DFT results

| Formula | Space group | System | Method | Remark | Result |
|---|---|---|---|---|---|
| GeMg₄O₈Si | P3m1, #156 | - | PET-OMAD-S+D3(BJ) (machine-learned potential) | - | bulk modulus 125 GPa |
| NH4ScAs2O7 | P21/c | - | DFT-r2SCAN | - | mean Bader basin volume (N) 16.0 Å³; mean Bader basin volume (H) 2.6 Å³; mean Bader basin volume (Sc) 8.4 Å³; mean Bader basin volume (As) 7.9 Å³; mean Bader basin volume (O) 17.0 Å³ |
| minium (trilead tetraoxide) | - | +2% biaxial strain in the (100) plane, other dimensions held | DFT-r2SCAN | - | mean distance to the nearest neighbour 2.206 Å; shortest distance from Pb to its first shell of neighbours 2.163 Å; longest distance from Pb to its first shell of neighbours 2.356 Å |
| GaLa₂Pd₆ | P3̄m1, #164 | - | DFT-r2SCAN | - | field gradient Vzz (La) -3.95 ×10²¹ V/m²; field gradient's asymmetry (La) 0.00; quadrupole coupling size (La) 19.7 MHz; highest NQR line (La) 4.22 MHz; field gradient Vzz (Pd) -12.0 ×10²¹ V/m²; field gradient's asymmetry (Pd) 0.66 |
| TaAgAu2 | R3m | - | DFT-r2SCAN | - | resistivity times mean free path along worst axis 12.8 ×10⁻¹⁶ Ω m² |
| CaF₆Pd₂ | C2/c, #15 | electrons as charge carriers | r²SCAN with spin–orbit coupling | The undoped crystal's own electrons and holes change the coefficient by 10 μV/K or more up to 10¹⁸ per cm³ at 600 K and up to 10¹⁹ at 900 K, and the second set's often at heavier doping and lower temperature too. Those values, of which some even have their sign reversed, hang on the gap, and on giving electrons and holes the same relaxation time. r2SCAN usually makes a gap too narrow. HSE06 gives these bands a gap of 2.71 eV | Seebeck coefficient at 900 K (doping 1e+18 per cm³) 11 μV/K; Seebeck coefficient at 900 K (doping 1e+19 per cm³) -494 μV/K; Seebeck coefficient at 900 K (doping 1e+20 per cm³) -414 μV/K; Seebeck coefficient at 900 K (doping 1e+21 per cm³) -218 μV/K |
| Cu₂RhSr | Pmmn, #59 | - | DFT-r2SCAN | - | mean Bader charge (Sr) 1.38 e; mean Bader charge (Rh) -0.88 e; mean Bader charge (Cu) -0.25 e |
| As₂Li₂O₈Th | P2₁/c, #14 | - | DFT-r2SCAN | - | electrons per atom (filled shells, Th 6d) 1.3; band centre from the valence band top (filled shells, Th 6d) -3.01 eV; electrons per atom (filled shells, Th 5f) 0.6; band centre from the valence band top (filled shells, Th 5f) -1.81 eV; electrons per atom (filled shells, As 4s) 0.5; band centre from the valence band top (filled shells, As 4s) -7.69 eV |